DFT results

Zr2Al5Si [Pbam] was studied in DFT (r2SCAN), where its spectral reflectance R(λ) at 450 nm equals 49 %, its spectral reflectance R(λ) at 550 nm equals 51 %, its spectral reflectance R(λ) at 633 nm equals 63 % and its spectral reflectance R(λ) at 650 nm equals 65 %.

SrPuN2 [P63/mmc] was studied in DFT (r2SCAN), where its conduction-band effective mass equals 1.70 m₀.